Calculated properties

Lu2Sc2Cu4O4Se3S (space group I4mm)
functional: DFT-PBEsol
remark: doubtful: the cell and its end members may not have kept one structure
energy of mixing from LuScCu2O2Se2 and LuScCu2O2S2 in the P4mm structure: 3.998 meV/atom